Within r²SCAN+U with spin–orbit coupling, mobile electrons in orthorhombic Na2NiO2 (space group Cmc2_1) is found to have an absolute Seebeck coefficient S(T = 900 K) at doping level N = 1e+18 cm⁻³ of -865 μV/K, an absolute Seebeck coefficient S(T = 900 K) at doping level N = 1e+19 cm⁻³ of -666 μV/K, an absolute Seebeck coefficient S(T = 900 K) at doping level N = 1e+20 cm⁻³ of -468 μV/K and an absolute Seebeck coefficient S(T = 900 K) at doping level N = 1e+21 cm⁻³ of -269 μV/K.

Within rMS-RPBEl, Sc4Sb3S (space group Cmmm) is found to have a near-Fermi-level density of states (DOS, window half-width ≈ 0.2 eV) of 0.308 states/eV per atom.

Within r2SCAN, tetragonal Ta2FePtSn2 (space group I-42d) (remark: signs depend on the cell's orientation) is found to have an e14 coefficient of 1.16 C m⁻² and an e36 coefficient of 1.51 C m⁻².

tetragonal WNi9Al2 (space group P4/mmm) was studied in r2SCAN, where its N_5d(EF) of W in states/(eV·W atom) equals 0.38, its N_3d(EF) of Ni in states/(eV·Ni atom) equals 0.22 and its N_3p(EF) of Al in states/(eV·Al atom) equals 0.12.

Within r²SCAN with spin–orbit coupling, free holes in tetragonal Cs2PdI2Br4 (space group I4/mmm) (remark: The undoped crystal's own electrons and holes change the coefficient by 10 μV/K or more up to 10¹⁹ per cm³ at 600 K and up to 10²⁰ at 900 K, and the second set's often at heavier doping and lower temperature too. Those values, of which some even have their sign reversed, hang on the gap, and on giving electrons and holes the same relaxation time. r2SCAN usually makes a gap too narrow. HSE06 gives these bands a gap of 1.02 eV) is found to have an absolute Seebeck coefficient S(T = 600 K) at doping level N = 1e+18 cm⁻³ of -249 μV/K, an absolute Seebeck coefficient S(T = 600 K) at doping level N = 1e+19 cm⁻³ of 380 μV/K, an absolute Seebeck coefficient S(T = 600 K) at doping level N = 1e+20 cm⁻³ of 259 μV/K and an absolute Seebeck coefficient S(T = 600 K) at doping level N = 1e+21 cm⁻³ of 102 μV/K.

A neutral vacant Pd site (VPd) (12-fold site) in tetragonal Pd5SnSe (space group P4/mmm) (28-atom cell, μi = μi(pure element)) was studied in WC (remark: doubtful: it includes the strain energy of another functional's geometry), where its E_f equals 1.19 eV.

triclinic C14H17N3 (space group P-1) was studied in r²SCAN+rVV10, where its enthalpy of formation equals -0.04 eV atom⁻¹.

rhombohedral La3Ag2Zn7 (space group R-3m) was studied in r2SCAN, where its hyperbolic window width equals 0.00 eV and its ⟨ε2^inter⟩ (800–2500 nm) equals 61.

tetragonal Co9Ge4B2 (321) (space group I-42m) was studied in r2SCAN, where its surface energy γ equals 1.89 J/m².

Within r2SCAN, tetragonal SrPtGe3 (space group I4mm) is found to have a softest optical mode frequency at q = 0 (negative if unstable) of 93.04 cm-1.

T2-Nb5SiB2 was studied in r2SCAN, where its Nb 4d PDOS per atom integrated over occupied states equals 4.2, its normalized first moment of the occupied Nb 4d projected density of states about EF equals -2.17 eV, its Si 3p PDOS per atom integrated over occupied states equals 2.9, its normalized first moment of the occupied Si 3p projected density of states about EF equals -3.14 eV, its B 2p PDOS per atom integrated over occupied states equals 2.5 and its normalized first moment of the occupied B 2p projected density of states about EF equals -3.08 eV.

Within HSE06, trigonal Ra3As2S8 (space group P-3m1) is found to have a computed bandgap energy of 2.33 eV.

Within r2SCAN, monoclinic CaWN3 (space group C2/m) is found to have a b-axis electron effective mass of 0.61 m₀, a me* at 8° from the (100) plane normal of 1.2 m₀ and an electron effective mass at 8° from the c axis of 8.4 m₀.

Within r²SCAN+rVV10 shifted to the HSE06 gap, tetragonal RbYbSb (space group P4/nmm) is found to have a real part of the refractive index at 589 nm with the electric field perpendicular to c of 2.97 and an index of refraction along c at a wavelength of 589 nm of 2.76.

Within r²SCAN+rVV10 with HSE06 band edges, Se on the Mo site (SeMo) in bulk Janus 3R-molybdenum sulfide selenide is found to have a 0–0 transition energy for electron capture starting from charge state 0 of 0.79 eV, a Franck–Condon relaxation energy on electron trapping by the 0 charge state of 0.05 eV, a photoluminescence peak energy for radiative recombination of a conduction-band electron with the defect in charge state 0 of 0.74 eV and a luminescence band width at 300 K for capture of an electron by the defect with charge 0 of 0.12 eV.

rhombohedral La2Rh3Ir (0001) (space group R-3m) (La termination above 3 Rh) was studied in r2SCAN, where its work function Φ equals 2.00 eV.

Within r2SCAN, Ho3Pd2Ga9 (space group Immm) (remark: metallic, and in good metals electrons carry most of the heat) is found to have a bulk-to-shear modulus ratio of 1.91, a longitudinal sound velocity vL of 4.36 km/s, a sound velocity vT (shear mode) of 2.42 km/s, a vm of 2.70 km/s, a Debye temperature (ΘD) of 308 K and a minimal lattice thermal conductivity (k_min) of 0.75 W m-1 K-1.

B2 TmIr was studied in r2SCAN, where its CIE L* equals 83, its a* equals -4, its yellowness (b*) equals 36 and its metric chroma C*ab equals 36.

rhombohedral TlRuO3 (space group R-3) was studied in r²SCAN+rVV10, where its separation of the two highest valence bands in the VBM spin channel equals 0.77 eV.

Within r2SCAN, monoclinic Na2NiRh2Se6 (space group C2/m) is found to have an effective hole mass along a direction 3° from the a axis of 2.7 m₀, a hole effective mass along [010] of 3.4 m₀ and a hole effective mass at 3° from the normal to the ab plane of 13 m₀.

Within r²SCAN+rVV10, with faces that a learned potential relaxed and DFT didn't, trigonal CsY3Zr5N9 (space group P3m1) (face: (0 1 6)) is found to have a formation energy of a 5 nm nanoparticle from MLIP-relaxed slabs (no DFT relaxation) of -1.752 eV atom⁻¹.

monoclinic CaFeSi2O6 (space group C2/c) was studied in vdW-DF2, where its Fe spin moment equals 3.41 μ_B.

rhombohedral K3NaIrO6 (space group R-3c) was studied in r2SCAN, where its magnetization M equals 0.00 Bohr magnetons per atom.

monoclinic CdZn2Cl6 (space group C2/c) was studied in HSE06, where its computed bandgap energy equals 5.13 eV.

Within r2SCAN, cubic Hf3NbN (space group Pm-3m) is found to have an imaginary part of the dielectric constant due to interband transitions at 0.5 eV of 16, an imaginary part of the dielectric constant due to interband transitions at 0.75 eV of 30, an imaginary part of the dielectric constant due to interband transitions at 1 eV of 34, an imaginary part of the dielectric constant due to interband transitions at 1.25 eV of 34, an imaginary part of the dielectric constant due to interband transitions at 1.5 eV of 29 and an imaginary part of the dielectric constant due to interband transitions at 2 eV of 19.

Within PBEsol, monoclinic Rb4TiVF10 (space group C2/m) is found to have a magnetization M of 0.19 Bohr magnetons per atom.

orthorhombic La3PdGe3 (100) (space group Imm2) (thickness t = 10.6 Å) was studied in r2SCAN, where its work function Φ equals 2.94 eV.

Within r²SCAN+rVV10, MnSe2 (space group R-3m) is found to have a net magnetic moment of the monolayer of 3 μB per formula unit, a layer thickness z_max − z_min from atomic coordinates of 2.80 Å, a layer strain upon isolation from the bulk of -0.2 %, a centre-to-centre layer separation in the crystal of 5.94 Å and a shortest interlayer contact of 3.74 Å.

Within HSE06 with spin–orbit coupling, mobile electrons in cubic Mg4B6O12S (space group I-43m) is found to have an absolute Seebeck coefficient S(T = 600 K) at doping level N = 1e+18 cm⁻³ of -496 μV/K, an absolute Seebeck coefficient S(T = 600 K) at doping level N = 1e+19 cm⁻³ of -301 μV/K and an absolute Seebeck coefficient S(T = 600 K) at doping level N = 1e+20 cm⁻³ of -126 μV/K.

Within r2SCAN, AgZn3F8 (space group Cm) is found to have a bulk modulus of 45 GPa.

In3Al2P5 (space group C2/m) was studied in WC, where its near-Fermi-level density of states (DOS, window half-width ≈ 0.2 eV) equals 0.454 states/eV per atom.

Electrons in SnWO4 (space group Pnna) was studied in r²SCAN with spin–orbit coupling, where its maximum power factor divided by relaxation time at 300 K equals 9.7 ×10¹⁰ W/(m K² s), its maximum power factor divided by relaxation time at 600 K equals 21 ×10¹⁰ W/(m K² s) and its maximum power factor divided by relaxation time at 900 K equals 31 ×10¹⁰ W/(m K² s).